Computed values

| crystal | symmetry | functional | result |
|---|---|---|---|
| WMoO4 | P-1 | HSEsol | unit cell volume 130.8 Å³; number of formula units Z 2 |
| VBC | P-6m2 | PET-OMat-S (machine-learned potential) | unit cell volume 23.20 Å³; number of formula units Z 1 |
| beta-As2Te3 | - | r2SCAN+D3(BJ) | unit cell volume (hexagonal axes) 420.6 Å³; number of formula units Z 3 |
| 3C-GaP | - | PBEsol | unit cell volume (Z = 4) 160.6 Å³; volume per atom 20.07 Å³ |
| SnGeSe2 | P4/mmm | r2SCAN+rVV10 | unit cell volume 97.76 Å³; number of formula units Z 1 |
| NbCr6Sn3Ge3 | P3m1 | PBEsol | unit cell volume 193.2 Å³; number of formula units Z 1 |
| La2MnRh3Sb4 | P-4m2 | r²SCAN | unit cell volume 222.4 Å³; number of formula units Z 1; volume per atom 22.24 Å³ |
| Cd2SnSe2Te | Imm2 | PET-OMat-S (machine-learned potential) | unit cell volume (12 atoms) 320.4 Å³; volume per atom 26.70 Å³ |
| TbMn2Ge2 | I4/mmm | r²SCAN | unit cell volume (Z = 2) 181.1 Å³ |
| TaNbS4 | P-3m1 | PBE+D3(BJ) | unit cell volume (12 atoms) 226.1 Å³; volume per atom 18.84 Å³ |
| Ca4Sn6AlZn | P1 | HSE06 | unit cell volume (Z = 1) 320.6 Å³ |
| In3Ga4P6As | R3m | PBEsol | unit cell volume (hexagonal axes, 42 atoms) 953.4 Å³ |
| WGeSi | I4mm | PBEsol | unit cell volume 84.90 Å³; number of formula units Z 2 |
| GeSi2O2 | C2 | r²SCAN | unit cell volume 2613 Å³; number of formula units Z 30 |
| TiW2CN2 | Cm | BEEF-vdW | unit cell volume 122.4 Å³; number of formula units Z 2; volume per atom 10.20 Å³ |
| zinc blende SiC | - | non-SCC DFTB (tight binding) | unit cell volume 84.27 Å³; number of formula units Z 4; volume per atom 10.53 Å³ |